Computed values

cubic InPtRhSc (space group #216)
functional: DFT-HSE06
unit cell volume: 270.2 Å³
number of formula units Z: 4
volume per atom: 16.89 Å³

CdY2Ag (space group P4/mmm)
functional: mBEEF
volume of the conventional unit cell (4 atoms): 100.5 Å³

orthorhombic LaOPt (space group #63)
functional: DFT-r2SCAN
unit cell volume (12 atoms): 238.7 Å³

γ-BrCu
functional: r2SCAN, at 300 K with vibrations
unit cell volume (8 atoms): 183.4 Å³

MgH2 (space group Fm-3m)
functional: DFT-r2SCAN
cell volume V: 105.6 Å³
number of formula units Z: 4

WRuCuAl5 (space group P4/mmm)
functional: DFT-r2SCAN
unit cell volume: 112.5 Å³
number of atoms in the cell: 8
volume per atom: 14.07 Å³

monoclinic Rb₂SbScTe₄ (space group #10)
functional: SevenNet-0 (machine-learned potential)
volume of the unit cell: 293.9 Å³
number of formula units Z: 1

GeSiC (space group Imm2)
functional: r2SCAN+D3(BJ)
unit cell volume: 170.0 Å³
number of formula units Z: 4

orthorhombic BaCu₂Se₅Tl₂ (space group #17)
functional: HSEsol
volume of the unit cell: 515.2 Å³
number of atoms in the cell: 20

orthorhombic InMg (space group #51)
functional: DFT-r2SCAN
conventional cell volume (4 atoms): 91.32 Å³

trigonal AuCuPd₆Sn₄ (space group #164)
functional: DFT-PBEsol
unit cell volume: 198.4 Å³
number of formula units Z: 1
volume per atom: 16.53 Å³

rhombohedral C₂CrLiO₆ (space group #148)
functional: r2SCAN+U
conventional cell volume (hexagonal axes, Z = 3): 270.9 Å³
volume per atom: 9.030 Å³